First-principles data

r²SCAN+rVV10 predicts that Sc3TiPd4Sb4 (P-43m) has a volume of the conventional unit cell of 248.8 Å³, a number of atoms in the cell of 12 and a volume per atom of 20.73 Å³. MACE-MPA-0 (machine-learned potential) predicts that LiRbSe2Zn (I-4m2) has a volume of the conventional unit cell (10 atoms) of 255.9 Å³.